DFT results

Formula  Symmetry  Functional  Real permittivity ε′ at 633 nm  Absorptive part ε_2 of the complex permittivity for 633 nm light
Ag₅BiS₆  C2/m, monoclinic  DFT-r2SCAN  -0.98  6.6
ZrVCo4  F-43m  DFT-r2SCAN  -4.5  25